## LaCu3Zn (space group I4mm)
DFT-r2SCAN results
plasma energy: 4.13 eV
vF,rms: 4.86 ×10⁵ m/s
product of resistivity and mean free path: 15.6 ×10⁻¹⁶ Ω m²
minimum plasma frequency: 3.80 eV
ħω_p (max): 4.29 eV
resistivity–mean free path product along the best axis: 14.2 ×10⁻¹⁶ Ω m²

## chalcopyrite In0.5Ga0.5Sb
PBE0 results
calculated bandgap energy: 1.0 eV
measured: In0.5Ga0.5Sb (alloy, F-43m): band gap 0.34 eV